Calculated properties

We ran DFT-PBEsol on Nb₂VNi in No. 40 and found that its conventional cell volume (Z = 4) is 235.8 Å³. We ran DFT-PBEsol on Sc4RuNi2Zn in R-3m and found that its unit cell volume (hexagonal axes) is 386.3 Å³ and its number of formula units Z is 3.